1. ordered BeTe0.75S0.25 [I-42m], carriers: holes: PBEsol, with HSE06's band energies acoustic phonons' share of the holes' resistance, to the nearest 5% 20 %, holes' density-of-states mass on HSE06's bands 0.61 mₑ